We ran r2SCAN on tetragonal AgPdSc₂ [P4/mmm, #123] and found that its Re εr at 633 nm wavelength is -4.0 and its imaginary part of the dielectric function at 633 nm is 6.0.